Computed values

- Nb4GaSnC2 (P-6m2): DFT-r2SCAN computed Eg^SOC 0.00 eV